Calculated properties

Task: estimate the r2SCAN result for ScZrGe₂ (#38).
Answer: elastic constant (C44) 61.6 GPa, elastic constant (C55) 31.1 GPa and elastic constant (C66) 127 GPa

Task: estimate the r2SCAN result for Sc3Zr2 (C2/c).
Answer: elastic constant (C46) 1.6 GPa

Task: estimate the r2SCAN result for LaAgGa₂Al (#119).
Answer: elastic constant (C11) 144 GPa, elastic constant (C12) 42.3 GPa, elastic constant (C13) 57.9 GPa, elastic constant (C33) 148 GPa, elastic constant (C44) 63.2 GPa and elastic constant (C66) 48.0 GPa

Q: What does r2SCAN give for Y6In5Al (Cmmm)?
A: The elastic constant (C44) is 51.7 GPa, the elastic constant (C55) is 51.5 GPa and the elastic constant (C66) is 7.7 GPa.

Task: estimate the r2SCAN+U result for tetragonal La₃Ni₂O₇.
Answer: elastic constant (C11) 309 GPa, elastic constant (C12) 81.7 GPa, elastic constant (C13) 128 GPa, elastic constant (C33) 267 GPa, elastic constant (C44) 82.5 GPa and elastic constant (C66) 73.5 GPa

Task: estimate the r2SCAN result for Mg₂Ag₄Zn (#65).
Answer: elastic constant (C44) 37.7 GPa, elastic constant (C55) 30.8 GPa and elastic constant (C66) 43.8 GPa

Q: What does r2SCAN+rVV10 give for BaDyCuTe₃ (#63)?
A: The elastic constant (C11) is 87.9 GPa, the elastic constant (C12) is 31.1 GPa, the elastic constant (C13) is 17.3 GPa, the elastic constant (C22) is 59.5 GPa, the elastic constant (C23) is 26.7 GPa and the elastic constant (C33) is 88.0 GPa.

Q: What does r2SCAN give for ScNiRu (#74)?
A: The elastic constant (C44) is 79.3 GPa, the elastic constant (C55) is 93.8 GPa and the elastic constant (C66) is 50.9 GPa.

Q: What does r2SCAN give for Hf₂Pt₂GaSb (#122)?
A: The elastic constant (C11) is 224 GPa, the elastic constant (C12) is 119 GPa, the elastic constant (C13) is 118 GPa, the elastic constant (C33) is 222 GPa, the elastic constant (C44) is 79.8 GPa and the elastic constant (C66) is 79.6 GPa.

Q: What does r2SCAN give for BaSnTeO₆ (#149)?
A: The elastic constant (C11) is 204 GPa, the elastic constant (C12) is 100 GPa, the elastic constant (C13) is 50.7 GPa, the elastic constant (C33) is 105 GPa, the elastic constant (C44) is 34.7 GPa and the elastic constant (C15) is -15.2 GPa.

Q: What does r2SCAN+U give for CuCoV2O7 (P1)?
A: The elastic constant (C44) is 28.9 GPa, the elastic constant (C55) is 45.7 GPa, the elastic constant (C66) is 42.5 GPa, the elastic constant (C14) is -6.6 GPa, the elastic constant (C15) is 14.7 GPa and the elastic constant (C16) is 13.9 GPa.

Q: What does r2SCAN give for ZrNiCuAl (#164)?
A: The elastic constant (C11) is 259 GPa, the elastic constant (C12) is 99.8 GPa, the elastic constant (C13) is 93.0 GPa, the elastic constant (C33) is 241 GPa, the elastic constant (C44) is 68.5 GPa and the elastic constant (C14) is -12.8 GPa.